DFT results

Calculations on Ag2MgTiSe4 [No. 82] with r2SCAN+rVV10 and r2SCAN yield a dominant Raman mode frequency of 220 cm⁻¹, an area percentage of the strongest Raman peak of 45, an absolute Raman scattering efficiency of the strongest line of 4600 ×10⁻⁹ per cm per sr, a Raman scattering efficiency dS/dΩ summed over all modes of 10000 ×10⁻⁹ per cm per sr and an average high-frequency dielectric constant ε∞ of 7.42.
Calculations on CsK2AgCl4 [Cmcm] with r2SCAN+rVV10 shifted to the HSE06 gap yield a direct optical absorption onset E_onset at 1 μm⁻¹ of 4.85 eV, a computed onset energy in excess of the band gap Eg of 0.04 eV, a direct optical absorption onset E_onset at 10 μm⁻¹ of 5.51 eV, an optical absorption coefficient for vertical transitions at a wavelength of 589 nm of 0.00 per μm and an ideal solar cell efficiency for a 0.5 μm thick absorber with direct absorption only of 0.0 %.
With HSE06, we obtain for Ag4Al [No. 12] (cell parameters taken from Ag4In) a computed E_gap of 0.00 eV.
Calculations on P6/mmm HfB2(10-11) on I4mm BaSrTi2O6(100) [perovskite (110)] with r2SCAN+rVV10 with HSE06 band edges (remark: this method failed a lab check: a barrier's change between two metals on one substrate) yield a Schottky barrier height for electrons of 0.06 eV and a Schottky barrier height for holes of 3.24 eV.
With r2SCAN, we obtain for Li3Ag2AuSc2Ga4O12 [No. 12] a net spin moment of 0.00 μB per atom.
Calculations on Pm-3m NiAl(110) on Pbcm CaNb2O4(100) with r2SCAN+rVV10 with HSE06 band edges (remark: this method failed a lab check: a barrier's change between two metals on one substrate) yield a Schottky barrier height for electrons of 1.74 eV and a Schottky barrier height for holes of 0.35 eV.
Calculations on RbNa2OCl [No. 127] with RS-DDH yield a computed E_gap of 3.76 eV.
With r2SCAN + SOC, we obtain for holes in the valence band of Bi3O4F [No. 13] a thermopower at 900 K for a doping level of 1e+18 cm⁻³ of 721 uV/K, a thermopower at 900 K for a doping level of 1e+19 cm⁻³ of 522 uV/K, a thermopower at 900 K for a doping level of 1e+20 cm⁻³ of 324 uV/K and a thermopower at 900 K for a doping level of 1e+21 cm⁻³ of 128 uV/K.
Calculations on Rh4Zn2GaSn [P4/mmm] with r2SCAN yield a plasma energy of 4.83 eV, a square root of the mean-square Fermi velocity of 9.11 ×10⁵ m/s, a product of electrical resistivity ρ and carrier mean free path λ of 21.4 ×10⁻¹⁶ Ω m², a minimum unscreened plasma frequency of 4.70 eV, a Drude plasma energy (maximum over directions) of 4.90 eV and a best-axis ρλ of 20.9 ×10⁻¹⁶ Ω m².
With r2SCAN, we obtain for AgSbOSe [No. 129] an EFG Vzz (Ag) of -1.82 ×10²¹ V/m², a quadrupole asymmetry parameter for silver of 0.00, an EFG Vzz (Sb) of -6.04 ×10²¹ V/m², a quadrupole asymmetry parameter for antimony of 0.00, an absolute value of eQV_zz/h at the antimony nucleus of 79.2 MHz and a highest-frequency Sb NQR line of 23.8 MHz.
Calculations on MgHg2Cd2Se5 [No. 119] with HSE06 + SOC yield an intrinsic a-axis conductivity per unit relaxation time (σa/τ) at T = 600 K of 0.00089 ×10¹⁸ per Ω m s, an intrinsic a-axis conductivity per unit relaxation time (σa/τ) at T = 900 K of 0.027 ×10¹⁸ per Ω m s, an intrinsic electrical conductivity in the c direction divided by the relaxation time at 600 K of 0.00069 ×10¹⁸ per Ω m s and an intrinsic electrical conductivity in the c direction divided by the relaxation time at 900 K of 0.020 ×10¹⁸ per Ω m s.
With r2SCAN, we obtain for Li3Bi2ScS6 [No. 12] a formation energy from the elements of -1.23 eV per atom.